| formula | symmetry | theory | remark | result |
|---|---|---|---|---|
| SnO | Fm-3m | vdW-DF-cx | - | unit-cell volume 132.1 Å³; number of atoms in the cell 8 |
| AlB$_{2}$LuO$_{6}$ | #148 | GGA-PBEsol | - | unit-cell volume (hexagonal axes) 283.9 Å³; number of formula units Z 3 |
| AuRuTa$_{2}$ | #225 | r²SCAN | - | unit-cell volume (16 atoms) 269.8 Å³ |
| Ba$_{2}$H$_{2}$Se | #139 | r²SCAN | - | unit-cell volume (Z = 2) 243.4 Å³ |
| BNaRh$_{3}$ | #191 | GGA-PBEsol | - | unit-cell volume 136.8 Å³; number of atoms in the cell 10; volume per atom 13.68 Å³ |
| hexagonal diamond Si | - | Tersoff (force field) | - | unit-cell volume 80.14 Å³; number of atoms in the cell 4 |
| B$_{2}$Co$_{5}$Sc$_{2}$Zn | #127 | r²SCAN | - | unit-cell volume 222.4 Å³; number of atoms in the cell 20 |
| Al$_{2}$Ga$_{3}$InN$_{6}$ | #156 | BLYP | - | unit-cell volume (Z = 1) 149.5 Å³ |
| Ag4Zn2Si2SeSTe6 | P1 | MACE-MPA-0 (machine-learned potential) | - | unit-cell volume (16 atoms) 464.2 Å³; volume per atom 29.01 Å³ |
| UNpO4 | R-3m | r2SCAN+U | - | unit-cell volume (hexagonal axes, Z = 3) 244.1 Å³ |
| CoFeNi | #156 | EAM (force field) | - | unit-cell volume 34.02 Å³; number of atoms in the cell 3 |
| HgPbTe$_{2}$ | #5 | r²SCAN | - | unit-cell volume 766.4 Å³; number of formula units Z 6; volume per atom 31.93 Å³ |
| MgO$_{3}$Sn$_{2}$ | #35 | RPBE | doubtful: it relaxed to a cell whose proportions differ from the given one's by over 8% | unit-cell volume (Z = 4) 553.3 Å³ |
| CdS | P63/mmc | GGA-PBEsol | - | unit-cell volume (4 atoms) 80.34 Å³; volume per atom 20.08 Å³ |
| Nb$_{3}$Ti$_{6}$Zn | #11 | r²SCAN | - | unit-cell volume 345.2 Å³; number of atoms in the cell 20; volume per atom 17.26 Å³ |
| MnMo$_{3}$V$_{4}$ | #123 | SevenNet-0 (machine-learned potential) | - | unit-cell volume (Z = 1) 110.7 Å³; volume per atom 13.84 Å³ |
| C$_{32}$H$_{32}$N$_{2}$O$_{2}$ | #2 | r2SCAN+rVV10 | - | unit-cell volume 610.6 Å³; number of atoms in the cell 68 |
| CeNi$_{3}$ | #221 | r2SCAN+rVV10 | - | unit-cell volume 55.92 Å³; number of formula units Z 1 |
| GeSi | #45 | r²SCAN | - | unit-cell volume 313.1 Å³; number of formula units Z 8 |
| D022 NbAl3 | I4/mmm | GGA-PBE | - | unit-cell volume (Z = 2) 128.1 Å³ |
| HfNi$_{2}$Si | #194 | GGA-PBEsol | - | unit-cell volume (Z = 2) 106.6 Å³ |
| Sn3P2 | Pn-3m | DFT-LDA | - | unit-cell volume 268.9 Å³; number of atoms in the cell 10; volume per atom 26.89 Å³ |
| TiSn3O8 | C222 | PET-OMat-S+D3(BJ) (machine-learned potential) | - | unit-cell volume (24 atoms) 322.1 Å³; volume per atom 13.42 Å³ |
| GeSiSn | #156 | GGA-PBEsol | - | unit-cell volume 305.5 Å³; number of formula units Z 4 |
| AsSeI | P21/c | HSEsol | - | unit-cell volume (Z = 4) 361.7 Å³ |
| HPaSe$_{2}$ | #160 | r2SCAN+rVV10 | - | unit-cell volume (hexagonal axes, Z = 3) 258.8 Å³ |
| MoRu$_{9}$W$_{2}$ | #164 | PET-MAD-S 1.6 (machine-learned potential) | - | unit-cell volume 168.9 Å³; number of atoms in the cell 12; volume per atom 14.08 Å³ |
| BaSr | #187 | GGA-PBEsol | - | unit-cell volume 109.7 Å³; number of formula units Z 1 |
| C$_{2}$Cu$_{5}$S | #1 | r²SCAN | - | unit-cell volume 900.0 Å³; number of formula units Z 9 |
| V2Cr4Ga3C3 | C2/c | r²SCAN | - | unit-cell volume (48 atoms) 551.5 Å³ |
| NaSbTe$_{2}$ | #156 | PET-OMat-S (machine-learned potential) | - | unit-cell volume 164.3 Å³; number of atoms in the cell 4 |
| ScAl3N4 | Cm | r²SCAN | - | unit-cell volume 181.6 Å³; number of formula units Z 2 |